Calculated properties

Compound	Symmetry	Case	Functional	Lattice thermal conductivity along c at 300 K by the Boltzmann equation in r2SCAN [W/(m K)]
tetragonal SiS2	I-42d	temperature: 300	r2SCAN meta-GGA	16.54
WMoSeS3	P3m1	temperature: 300	r2SCAN+rVV10	1.05
delafossite LaCuO$_{2}$	R$\bar{3}$m	temperature: 300	r2SCAN meta-GGA	20.28
Mg5SeS4	R-3m	temperature: 300	r2SCAN meta-GGA	4.90
GaAlSi2Se2	No. 164	temperature: 300	r2SCAN+D4	0.94